| Crystal | Space group | Functional | Result |
|---|---|---|---|
| Hf₂TiC₃ | P-3m1 | DFT (PBEsol) | unit cell volume (Z = 1) 68.79 Å³; volume per atom 11.46 Å³ |
| Mg3Ga2S6 | R3 | r2SCAN+rVV10 | unit cell volume (hexagonal axes, 33 atoms) 750.1 Å³ |
| Tl2SnPbSe3 | Cm | DFT (r2SCAN) | unit cell volume 432.7 Å³; number of atoms in the cell 14; volume per atom 30.91 Å³ |
| Nb₅Zn | P-62m | hybrid DFT (HSE06) | unit cell volume 106.3 Å³; number of atoms in the cell 6 |
| B2 CoAl | Pm-3m | DFT (r2SCAN) | unit cell volume 22.50 Å³; number of atoms in the cell 2 |
| MoSeTe | P-3m1 | optB88-vdW | unit cell volume (6 atoms) 147.0 Å³ |
| CoNiInSb | Pmn21 | DFT (PBEsol) | unit cell volume (8 atoms) 125.5 Å³ |
| Cd₃Mg₂SSe₄ | R3m | vdW-DF3-opt1 | unit cell volume (hexagonal axes) 805.7 Å³; number of formula units Z 3; volume per atom 26.86 Å³ |
| BaPd₂Zn | R-3m | BEEF-vdW | unit cell volume (hexagonal axes) 293.2 Å³; number of formula units Z 3 |
| Ti₅MoAl₁₀ | P4mm | DFT (r2SCAN) | unit cell volume (16 atoms) 249.9 Å³ |
| CsEr₂Ag₃Te₅ | Cmcm | r2SCAN+rVV10 | unit cell volume (Z = 4) 1343 Å³ |
| ScCu2GaO4 | P-31m | DFT (PBEsol) | unit cell volume 281.2 Å³; number of atoms in the cell 24; volume per atom 11.72 Å³ |
| NbSi7C8 | Cm | SevenNet-0 (machine-learned potential) | unit cell volume 349.5 Å³; number of formula units Z 2 |
| SiAsS | P-1 | r2SCAN+rVV10 | unit cell volume (Z = 2) 139.1 Å³ |
| Al₃N₂Sb | P3m1 | DFT (PBE) | unit cell volume 94.30 Å³; number of formula units Z 1; volume per atom 15.72 Å³ |
| IrOF₄ | P-1 | DFT (r2SCAN) | unit cell volume 348.2 Å³; number of formula units Z 4 |
| ordered In₀.₅Al₁.₅PBi | Amm2 | hybrid DFT (HSE06) | unit cell volume (16 atoms) 431.4 Å³ |
| Ta₂VW₃ | P4/mmm | PET-OMat-S (machine-learned potential) | unit cell volume 97.84 Å³; number of atoms in the cell 6 |
| Cu2ZnSnSSe3 | P1 | DFT (PBEsol) | unit cell volume 174.8 Å³; number of atoms in the cell 8 |
| W₃Ti₂Al₄ | C222 | DFT (PBEsol) | unit cell volume (18 atoms) 279.0 Å³; volume per atom 15.50 Å³ |
| Li2Co3SbO8 | R-3m | MACE-MPA-0 (machine-learned potential) | unit cell volume (hexagonal axes, 42 atoms) 425.5 Å³; volume per atom 10.13 Å³ |
| HgBa₂Ca₂Mn₃O₈ | P4/mmm | DFT (LDA) | unit cell volume 221.4 Å³; number of formula units Z 1 |
| Ba₂PdO₃ | Immm | MACE-MPA-0 (machine-learned potential) | unit cell volume 218.0 Å³; number of formula units Z 2; volume per atom 18.17 Å³ |
| RhPt₂Bi₂Te₂ | R3m | r2SCAN+rVV10 | unit cell volume (hexagonal axes) 506.1 Å³; number of atoms in the cell 21 |